First-principles data

Within r2SCAN+SOC, monoclinic lanthanum diphosphide (LaP2) (space group Cc, no. 9) (remark: The undoped crystal's own electrons and holes change the coefficient by 10 μV/K or more up to 10¹⁸ per cm³ at 600 K and up to 10¹⁹ at 900 K, and the second set's often at heavier doping and lower temperature too. Those values, of which some even have their sign reversed, hang on the gap, and on giving electrons and holes the same relaxation time. r2SCAN usually makes a gap too narrow. HSE06 gives these bands a gap of 1.02 eV) is found to have an equilibrium electron-hole pair density of the undoped crystal at 600 K of 5.8e+16 cm⁻³ and an equilibrium electron-hole pair density of the undoped crystal at 900 K of 1.6e+18 cm⁻³. trigonal Pb2Bi2Se5 (space group P-3m1, no. 164) was studied in r2SCAN+SOC (remark: The undoped crystal's own electrons and holes change the coefficient by 10 μV/K or more up to 10¹⁸ per cm³ at 300 K, up to 10¹⁹ at 600 K and up to 10²⁰ at 900 K, and the second set's often at heavier doping and lower temperature too. Those values hang on the gap, and on giving electrons and holes the same relaxation time. r2SCAN usually makes a gap too narrow. HSE06 gives these bands a gap of 0.30 eV), where its equilibrium electron-hole pair density of the undoped crystal at room temperature equals 8.8e+16 cm⁻³, its equilibrium electron-hole pair density of the undoped crystal at 600 K equals 2.7e+18 cm⁻³ and its equilibrium electron-hole pair density of the undoped crystal at 900 K equals 1.4e+19 cm⁻³. Within HSE06+SOC, perovskite barium zirconium trisulfide (space group Pnma, no. 62) is found to have an equilibrium electron-hole pair density of the undoped crystal at 900 K of 3.5e+15 cm⁻³. Within HSE06+SOC, tetragonal Sr2Ca2Bi2Se (space group I4/mmm, no. 139) is found to have an equilibrium electron-hole pair density of the undoped crystal at room temperature of 1e+14 cm⁻³, an equilibrium electron-hole pair density of the undoped crystal at 600 K of 4.4e+16 cm⁻³ and an equilibrium electron-hole pair density of the undoped crystal at 900 K of 5.6e+17 cm⁻³. monoclinic AuGeP (space group C2, no. 5) was studied in HSE06+SOC, where its equilibrium electron-hole pair density of the undoped crystal at room temperature equals 1e+14 cm⁻³, its equilibrium electron-hole pair density of the undoped crystal at 600 K equals 1e+17 cm⁻³ and its equilibrium electron-hole pair density of the undoped crystal at 900 K equals 1.7e+18 cm⁻³. Within r2SCAN+SOC, monoclinic Cu2SiS3 (space group Cc, no. 9) is found to have an equilibrium electron-hole pair density of the undoped crystal at 900 K of 9.8e+15 cm⁻³. trigonal GeAs4Se7 (space group P-3m1, no. 164) was studied in HSE06+SOC, where its equilibrium electron-hole pair density of the undoped crystal at 600 K equals 1.1e+17 cm⁻³ and its equilibrium electron-hole pair density of the undoped crystal at 900 K equals 1.8e+18 cm⁻³. orthorhombic Sr3Al2Ge2 (space group Immm, no. 71) was studied in r2SCAN+SOC (remark: The undoped crystal's own electrons and holes change the coefficient by 10 μV/K or more up to 10²¹ per cm³ at 300 K, up to 10²¹ at 600 K and up to 10²¹ at 900 K, and the second set's often at heavier doping and lower temperature too. Those values, of which some even have their sign reversed, hang on the overlap, and on giving electrons and holes the same relaxation time. r2SCAN can close a real gap. HSE06 gives these bands no gap), where its equilibrium electron-hole pair density of the undoped crystal at room temperature equals 2.1e+21 cm⁻³, its equilibrium electron-hole pair density of the undoped crystal at 600 K equals 2.1e+21 cm⁻³ and its equilibrium electron-hole pair density of the undoped crystal at 900 K equals 2.1e+21 cm⁻³. Within r2SCAN+SOC, chalcopyrite BeSiAs2 is found to have an equilibrium electron-hole pair density of the undoped crystal at 600 K of 3.8e+14 cm⁻³ and an equilibrium electron-hole pair density of the undoped crystal at 900 K of 4.3e+16 cm⁻³. Within HSE06+SOC, rock-salt ScBi (space group Fm-3m) is found to have an equilibrium electron-hole pair density of the undoped crystal at room temperature of 8e+20 cm⁻³, an equilibrium electron-hole pair density of the undoped crystal at 600 K of 8.2e+20 cm⁻³ and an equilibrium electron-hole pair density of the undoped crystal at 900 K of 8.5e+20 cm⁻³. tetragonal silver indium ditelluride (AgInTe2) (space group P-4m2, no. 115) was studied in HSE06+SOC, where its equilibrium electron-hole pair density of the undoped crystal at room temperature equals 2.4e+14 cm⁻³, its equilibrium electron-hole pair density of the undoped crystal at 600 K equals 7.5e+16 cm⁻³ and its equilibrium electron-hole pair density of the undoped crystal at 900 K equals 7.7e+17 cm⁻³.